Calculated properties

rock-salt thulium monotelluride, 4f electrons not frozen in the core by HSE06 -> theoretical smallest direct gap 0.81 eV [experiment: band gap 0.35 eV (optical)]
Ba3CoSb2O9 [P63/mmc], (10-10) surface, ending in half a plane of Ba2Co2 over O, from the bulk band edges by r2SCAN+U -> valence band maximum below the vacuum level 4.42 eV